## AsPRb6 [P-6m2]
r2SCAN+rVV10 shifted to the HSE06 gap results
calculated absorption onset relative to the band gap: 0.23 eV
direct absorption onset at α = 10 μm⁻¹: 1.72 eV
direct absorption coefficient at 589 nm: 19 per μm
theoretical maximum power conversion efficiency of a 0.5 μm thick solar cell from direct absorption: 10.2 %